Simulation summary

Compound & Symmetry & Functional & Result \\
\hline
CdZnS2 & P-4m2 & PBEsol, with HSE06's band energies & share of electron resistivity from LA and TA phonon scattering (nearest 5%) 0.00 %; electron momentum relaxation time 45 fs; mobility of electrons along the most favourable axis, calculated with full matrix elements 400 cm2/V·s; magnitude of the Seebeck coefficient at an electron concentration of 10¹⁸ cm⁻³ in that model 240 μV/K; m*$_{DOS}$ (electrons, HSE06 bands) 0.19 m_0; ab-plane electron mobility μ$_e$ for tetragonal, trigonal or hexagonal symmetry 400 cm2/V·s \\
Rb$_2$Tl$_2$PbO$_6$ & C2/m & PBEsol, with HSE06's band energies & share of electron resistivity from LA and TA phonon scattering (nearest 5%) 0.00 %; electron momentum relaxation time 23 fs; mobility of electrons along the most favourable axis, calculated with full matrix elements 130 cm2/V·s; magnitude of the Seebeck coefficient at an electron concentration of 10¹⁸ cm⁻³ in that model 310 μV/K; m*$_{DOS}$ (electrons, HSE06 bands) 0.35 m_0; electron weighted mobility μ$_w$ (mobility × DOS mass^(3/2)) 23 cm2/V·s \\